Calculated properties

CrNaTe2 [No. 166]; r²SCAN; cell volume V (hexagonal axes) 316.9 Å³; number of atoms in the cell 12
PbAgTeF [No. 129]; r²SCAN+rVV10; unit cell volume 177.4 Å³; number of formula units Z 2; volume per atom 22.18 Å³